r2SCAN run on Sn7GeO16 (Immm), (211) surface finished: surface energy per unit area = 1.58 J/m2
r2SCAN run on Sr3Hf2Ta2N8 (strontium hafnium tantalum nitride) (#12), (100) surface plane finished: surface energy per unit area = 0.86 J/m2
PET-OMat-S (machine-learned potential) run on Y2NiAs2 (yttrium nickel arsenide) (#194), (11-20) surface plane, 4.0-Å-thick slab finished: surface energy per unit area = 1.13 J/m2
r²SCAN+D4 run on (01-18) Ge3Te4 surface (#166) finished: surface energy per unit area = 0.29 J/m2
r2SCAN run on CaAs2O6 (P63/mcm), (20-23) surface finished: surface energy per unit area = 0.97 J/m2
r2SCAN run on Mo3Mn3B4 (molybdenum manganese boride) (#38), (013) surface plane finished: surface energy per unit area = 2.98 J/m2
r²SCAN+rVV10 run on (0001) 1T-TiTe2 surface (#164) finished: surface energy per unit area = 0.19 J/m2
PET-MAD-S 1.6 (machine-learned potential) run on Cu4As (copper arsenide) (#87), (110) surface plane, 12.3-Å-thick slab finished: surface energy per unit area = 1.51 J/m2